First-principles data

chalcopyrite BeSiAs2, antisite As on the Si sublattice by DFT-HSE06 => transition level above valence band (+1/0) 1.18 eV, transition level below conduction band (+1/0) 0.48 eV, transition level above valence band (0/-1) 1.60 eV, transition level below conduction band (0/-1) 0.06 eV
Cmcm ZrGe2(021) on P4/nmm LaOF(100) by r2SCAN+rVV10 (remark: this method failed a lab check: work of separation) => work of separation 0.60 J/m²
Cs4(CN)I3 (space group Cm) by DFT-r2SCAN => density 4.19 g/cm³, cohesive energy 3.41 eV/atom
AgN3O4 (space group Pbca) by r2SCAN with spin–orbit coupling => valence spin splitting 0.00 meV, valence spin splitting coefficient α 0.00 eV Å, conduction spin splitting 0.00 meV, conduction spin splitting coefficient α 0.00 eV Å
HfNb2Al4 (space group I4/mmm) by DFT-r2SCAN => mean Bader basin volume (Hf) 17.1 Å³, mean Bader basin volume (Nb) 18.2 Å³, mean Bader basin volume (Al) 17.1 Å³
Ca2CuZn3Ga4 (space group P-4m2) by DFT-r2SCAN => field gradient Vzz (Ca) 0.99 ×10²¹ V/m², field gradient's asymmetry (Ca) 0.33, quadrupole coupling size (Ca) 0.977 MHz, highest NQR line (Ca) 0.207 MHz, field gradient Vzz (Cu) -0.29 ×10²¹ V/m², field gradient's asymmetry (Cu) 0.00
SrCa2Mg (space group P4mm) by DFT-r2SCAN => absorption of a small sphere in water (400 to 700 nm) 58 μm²/μm³, absorption of a small sphere in water (700 to 1350 nm) 6.0 μm²/μm³
Zr3CoIr2ZnAl2 (space group Amm2) by DFT-r2SCAN => states at Fermi level with spin-orbit coupling 0.61 per eV per atom, cohesive energy with spin-orbit coupling 5.51 eV/atom